compound; symmetry; theory; result
La₃Ga₂Ge₃; Cmcm, No. 63; r²SCAN; "interband ε2 at 0.5 eV 36; interband ε2 at 0.75 eV 32; interband ε2 at 1 eV 25; interband ε2 at 1.25 eV 24; interband ε2 at 1.5 eV 21; interband ε2 at 2 eV 19"
Ba2AuGa3Al4; P-4m2; r²SCAN; "interband ε2 at 3 eV 18; interband ε2 at 5 eV 5.4"
Ca₂MgPt₄Ga₃; P4̄m2, No. 115; r²SCAN; "interband ε2 at 0.5 eV 93; interband ε2 at 0.75 eV 58; interband ε2 at 1 eV 39; interband ε2 at 1.25 eV 34; interband ε2 at 1.5 eV 22; interband ε2 at 2 eV 14"
YZrPd₂; Amm2, No. 38; r²SCAN; "interband ε2 at 3 eV 11; interband ε2 at 5 eV 9.2"
Sc₄NiCu₂Zn; R3̄m, No. 166; r²SCAN; "interband ε2 at 3 eV 9.1; interband ε2 at 5 eV 8.2"
VNi₄Pd₃; I4/mmm, No. 139; r²SCAN; "interband ε2 at 3 eV 12; interband ε2 at 5 eV 5.7"
NiRh₄Cu; P4/mmm, No. 123; r²SCAN; "interband ε2 at 3 eV 15; interband ε2 at 5 eV 4.9"
CaPt2Al4; Pnma; r²SCAN; "interband ε2 at 0.5 eV 97; interband ε2 at 0.75 eV 70; interband ε2 at 1 eV 48; interband ε2 at 1.25 eV 35; interband ε2 at 1.5 eV 24; interband ε2 at 2 eV 11"
YPt₂Si₂; I4/mmm, No. 139; r²SCAN; "interband ε2 at 3 eV 10; interband ε2 at 5 eV 8.1"
ScFeRh₂; P4/mmm, No. 123; r²SCAN; "interband ε2 at 0.5 eV 53; interband ε2 at 0.75 eV 34; interband ε2 at 1 eV 33; interband ε2 at 1.25 eV 40; interband ε2 at 1.5 eV 35; interband ε2 at 2 eV 26"
ZrNi₄P₂; P4₂/mnm, No. 136; r²SCAN; "interband ε2 at 0.5 eV 76; interband ε2 at 0.75 eV 57; interband ε2 at 1 eV 36; interband ε2 at 1.25 eV 26; interband ε2 at 1.5 eV 20; interband ε2 at 2 eV 12"
ThSbTe; P4/nmm, No. 129; r2SCAN+rVV10; "interband ε2 at 0.5 eV 10; interband ε2 at 0.75 eV 7.4; interband ε2 at 1 eV 7.9; interband ε2 at 1.25 eV 6.9; interband ε2 at 1.5 eV 5.8; interband ε2 at 2 eV 5.7"